Compound & Space group & Theory & Result \\
\hline
MgLaAg$_2$ & R$\bar{3}$m & LDA & cell volume (hexagonal axes) 267.7 Å³; number of atoms in the cell 12; volume per atom 22.31 Å³ \\
VNi12Si3 & P4/mmm & r2SCAN & cell volume (16 atoms) 168.2 Å³ \\